Simulation summary

At the r²SCAN+rVV10 level, Ba2BiAlSe5 in Cmc21, No. 36 shows a bulk modulus B_0 of 41 GPa. At the r²SCAN+rVV10 level, La6AgTe5 in C2/m, No. 12 shows a bulk modulus B_0 of 58 GPa.